Computed values

crystal	symmetry	method	remark	most imaginary phonon frequency [cm-1]	highest phonon frequency [cm-1]	highest longitudinal phonon frequency at gamma [cm-1]
InAgF₄	C2/c	r2SCAN	has imaginary modes	-12	530	530